Simulation summary

crystal	symmetry	functional	result
EuPt	P6_3/mmc	HISS	unit cell volume 107.1 Å³; number of atoms in the cell 4
Li4Fe3CoS8	R-3m	PBEsol	unit cell volume (hexagonal axes, 48 atoms) 669.7 Å³; volume per atom 13.95 Å³
HfO2	Pbca	r²SCAN	unit cell volume (24 atoms) 313.2 Å³
Lu4Te5	P-1	r²SCAN	unit cell volume (Z = 2) 540.2 Å³
BaCd2Sb	P4mm	HISS	unit cell volume (Z = 1) 132.6 Å³
calcium orthotellurate	R3	PBEsol	unit cell volume (hexagonal axes) 399.6 Å³; number of atoms in the cell 30; volume per atom 13.32 Å³
AlSc4N5	I4/m	PBEsol	unit cell volume 213.8 Å³; number of atoms in the cell 20
Ca3Hf2SnN6	C2/m	LAK	unit cell volume (Z = 2) 319.0 Å³
BaMgGa2Al	I-4m2	PET-MAD-S 1.6 (machine-learned potential)	unit cell volume 238.5 Å³; number of atoms in the cell 10; volume per atom 23.85 Å³
ScPdZn	Cmcm	r²SCAN	unit cell volume (12 atoms) 204.7 Å³
Rb2Zn2OSe2	C2/m	PBEsol	unit cell volume (14 atoms) 328.1 Å³; volume per atom 23.44 Å³
La2RhNiB2N2	P-4m2	HISS+SOC	unit cell volume 106.1 Å³; number of formula units Z 1
GaInAs2	Pmc2_1	PBEsol	unit cell volume 202.9 Å³; number of formula units Z 2
LiGdSi	P-62m	r²SCAN	unit cell volume 186.0 Å³; number of atoms in the cell 9
CaSc2FeO6	R-3	PBEsol	unit cell volume (hexagonal axes, 30 atoms) 347.1 Å³; volume per atom 11.57 Å³
Mo6As5P	P-62m	PBEsol	unit cell volume 186.2 Å³; number of formula units Z 1
rubidium tribromide	Cmc2_1	r2SCAN+rVV10	unit cell volume 574.7 Å³; number of atoms in the cell 16; volume per atom 35.92 Å³
IrBiSb	P2_1/c	r²SCAN	unit cell volume 284.9 Å³; number of atoms in the cell 12
hexagonal gadolinium oxysulfide	-	r²SCAN	unit cell volume (Z = 1) 85.79 Å³; volume per atom 17.16 Å³
Al5As2Sb3	R-3m	PBEsol	unit cell volume (hexagonal axes) 629.4 Å³; number of formula units Z 3
MgCu2SiS4	Pmn2_1	PET-OMat-S (machine-learned potential)	unit cell volume 303.6 Å³; number of formula units Z 2; volume per atom 18.97 Å³
millerite (nickel(II) sulfide)	-	AM05	unit cell volume (hexagonal axes) 237.1 Å³; number of atoms in the cell 18; volume per atom 13.17 Å³
21R-silicon carbide	-	LDA	unit cell volume (hexagonal axes) 429.1 Å³; number of atoms in the cell 42; volume per atom 10.22 Å³
Y2Rh5P2	P4/mmm	r2SCAN+rVV10	unit cell volume (9 atoms) 142.7 Å³; volume per atom 15.86 Å³